formula; space group; case; functional; result; experimental value
NiPTe; P3m1; -; PBEsol+DMFT; Sommerfeld coefficient 3.435 mJ/(mol K²); -
Ir4InSn6; I-42m; -; r²SCAN; "hull distance 80 meV per atom; atomisation energy per atom 4.81 eV/atom; Fermi-level density of states 0.28 per eV per atom; band value of the electronic specific heat coefficient 7.3 mJ/(mol K²); density 11.27 g/cm3; ΔHf (incl. SOC) -0.200 eV/atom"; -
L10 VPt; -; uniaxially strained by -2% along [001]; PBEsol+DMFT; Sommerfeld coefficient 4.406 mJ/(mol K²); -
FeCo4In5; P4/mmm; uniaxially strained by +0.8% along [110]; PBEsol+DMFT; Sommerfeld coefficient 52.99 mJ/(mol K²); -
Pd2ZrGa; Pmmn; -; r²SCAN; "hull distance 37 meV per atom; atomisation energy per atom 4.94 eV/atom; Fermi-level density of states 0.64 per eV per atom; band value of the electronic specific heat coefficient 6.08 mJ/(mol K²); density 9.51 g/cm3"; -
Ba11Sr3; Immm; -; r²SCAN; "hull distance 37 meV per atom; atomisation energy per atom 1.97 eV/atom; Fermi-level density of states 0.81 per eV per atom; band value of the electronic specific heat coefficient 26.6 mJ/(mol K²); density 3.23 g/cm3"; -
LaRuSnSi; P21/m; in the LaRuGeSi lattice; PBEsol+DMFT; Sommerfeld coefficient 3.544 mJ/(mol K²); -
TaPd; P4/mmm; -; GGA-PBEsol; "lowest ω_opt(Γ) (< 0 if imaginary) 129.8 1/cm; directionally averaged linear coefficient of thermal expansion (CTE) at 300 K 8.116 10⁻⁶/K; mode-averaged Grüneisen parameter at T = 300 K 2.180; molar heat capacity at constant pressure and 300 K 49.68 J/(mol K); S_298.15 74.12 J/(mol K)"; -
Rh2Ni3(001) surface; Immm; 6.4 Å thick; PBEsol+DMFT; Sommerfeld coefficient 60.45 mJ/(mol K²); -
cadmoindite (cadmium indium sulfide) (CdIn2S4); -; -; r²SCAN; "vibrational entropy S_vib at T = 50 K 28.7 J/(mol K); vibrational entropy S_vib at T = 100 K 79.8 J/(mol K); vibrational entropy S_vib at T = 200 K 167.3 J/(mol K); vibrational entropy S_vib at T = 298 K 228.9 J/(mol K); vibrational entropy S_vib at T = 600 K 345.8 J/(mol K); vibrational entropy S_vib at T = 1000 K 434.0 J/(mol K)"; standard entropy = 242.1 J/(mol K) (spinel, 298 K, heat capacity integration)
Y3Pa4C10; I4/mmm; -; PET-MAD, by thermodynamic integration; "melting temperature from a universal interatomic potential 1862 K; uMLIP-predicted latent heat of melting 287 kJ/mol; ΔV_fus/V from a universal MLIP 1.1 %"; -
TiGe; Cmcm; -; PBEsol+DMFT; Sommerfeld coefficient 1.972 mJ/(mol K²); -
Y2CoNiGe4; Amm2; -; r²SCAN; "hull distance 1 meV per atom; atomisation energy per atom 4.82 eV/atom; Fermi-level density of states 0.44 per eV per atom; band value of the electronic specific heat coefficient 8.32 mJ/(mol K²); density 6.93 g/cm3"; -
Cu2CdSnTe3S; Cm; -; r²SCAN+rVV10; "vibrational entropy S_vib at T = 50 K 59.2 J/(mol K); vibrational entropy S_vib at T = 100 K 140.8 J/(mol K); vibrational entropy S_vib at T = 200 K 256.0 J/(mol K); vibrational entropy S_vib at T = 298 K 331.2 J/(mol K); vibrational entropy S_vib at T = 600 K 467.2 J/(mol K); vibrational entropy S_vib at T = 1000 K 568.8 J/(mol K)"; -
TmCo3Be2; P6/mmm; -; r²SCAN, harmonic; "r2SCAN vibrational entropy at 298 K 148.2 J/(mol K); maximum Γ-point phonon frequency ω_max (r²SCAN, no non-analytic term correction) 574 1/cm; r2SCAN most negative phonon frequency (0 if no imaginary modes) 0 1/cm; lowest Γ-point optical phonon frequency (r2SCAN, negative if imaginary) 94 1/cm; average phonon frequency (r2SCAN) 272 1/cm; E_ZPE (r2SCAN) 50.6 meV per atom"; -
WCoPt; Imm2; -; r²SCAN; "hull distance 95 meV per atom; atomisation energy per atom 6.20 eV/atom; Fermi-level density of states 0.54 per eV per atom; band value of the electronic specific heat coefficient 3.84 mJ/(mol K²); density 17.53 g/cm3; ΔHf (incl. SOC) -0.067 eV/atom"; -